{"formula": "cubic TiSnBa2O6", "sg": "Fm-3m, No. 225", "xc": "DFT (LDA)", "volume of the conventional unit cell (Z = 4) [Å³]": 516.7, "volume per atom [Å³]": 12.92}
{"formula": "tetragonal TiRuLa2O6", "sg": "P4/mmm, No. 123", "xc": "DFT (r2SCAN)", "volume of the conventional unit cell (10 atoms) [Å³]": 123.4, "volume per atom [Å³]": 12.34}
{"formula": "Cu4BrCl3", "sg": "P-43m", "xc": "GFN1-xTB (tight binding)", "volume of the conventional unit cell (8 atoms) [Å³]": 173.5}
{"formula": "orthorhombic CoNaRbH5", "sg": "Pmmm, No. 47", "xc": "DFT (r2SCAN)", "volume of the conventional unit cell (8 atoms) [Å³]": 102.6}